Simulation summary

Ti3Zn3O (Fd-3m) by r²SCAN+rVV10 -> volume of the unit cell 1466 Å³, number of atoms in the cell 112, volume per atom 13.09 Å³
monoclinic NaOH (P2_1/m) by PET-MAD-S 1.6 (machine-learned potential) -> volume of the unit cell 60.83 Å³, number of atoms in the cell 6, volume per atom 10.14 Å³
chalcopyrite CdSnSb2 by sX-LDA -> volume of the unit cell (16 atoms) 534.7 Å³
cubic Cs3Sb by PBEsol+D3(BJ) -> volume of the unit cell (Z = 4) 678.1 Å³, volume per atom 42.38 Å³
LuS (P63/mmc) by PBE+D3 -> volume of the unit cell (4 atoms) 77.40 Å³
SrMgNi8Sn4 (I422) by DFT (r2SCAN) -> volume of the unit cell (28 atoms) 452.8 Å³
Tl3Ce2BiS6 (C2/m) by r²SCAN+rVV10 -> volume of the unit cell (24 atoms) 664.1 Å³
Ra2BaTeO6 (Fm-3m) by DFT (r2SCAN) -> volume of the unit cell 706.8 Å³, number of atoms in the cell 40
Mg3ZnTeSe3 (Imma) by DFT (r2SCAN) -> volume of the unit cell 693.0 Å³, number of formula units Z 4
ScTi3B5O (Cmcm) by DFT (r2SCAN) -> volume of the unit cell (40 atoms) 377.2 Å³
MgHg4Se3Te2 (R3m) by DFT (r2SCAN) -> volume of the unit cell (hexagonal axes) 939.0 Å³, number of atoms in the cell 30, volume per atom 31.30 Å³
Pb3OF4 (Imm2) by DFT (r2SCAN) -> volume of the unit cell (Z = 2) 304.8 Å³
ZrGe (C2/c) by PET-OMAD-S (machine-learned potential) -> volume of the unit cell (Z = 4) 146.6 Å³, volume per atom 18.33 Å³
NaLaSn2O6 (I-42m) by WC -> volume of the unit cell 263.8 Å³, number of atoms in the cell 20
NaInTe2 (I-42d) by hybrid DFT (HSE06) -> volume of the unit cell (Z = 4) 616.8 Å³
Ta2Nb2VN5 (P3m1) by MS-PBEl -> volume of the unit cell (10 atoms) 104.1 Å³